Calculated properties

Q: What does SevenNet-0+D3(BJ) (machine-learned potential) give for Y₄HfGe₃O₁₄ in R3̄m, rhombohedral?
A: The unit cell volume (hexagonal axes) is 773.7 Å³ and the number of atoms in the cell is 66.

Q: What does r²SCAN give for RaBa2HfO5 in Immm?
A: The unit-cell volume is 328.3 Å³, the number of formula units Z is 2 and the volume per atom is 18.24 Å³.

Q: What does MS-PBEl give for V₂GaC in P6₃/mmc, hexagonal?
A: The unit cell volume (8 atoms) is 94.55 Å³ and the volume per atom is 11.82 Å³.

Task: estimate the r2SCAN+D4 result for La₈P₄Se₂S in C2/m, monoclinic.
Answer: unit cell volume (Z = 2) 870.4 Å³